Simulation summary

With DFT-HSE06, we obtain for monoclinic LiScCl4 (P2/m) a calculated minimum direct band gap of 4.52 eV and a calculated energy gap including spin-orbit interaction of 4.50 eV.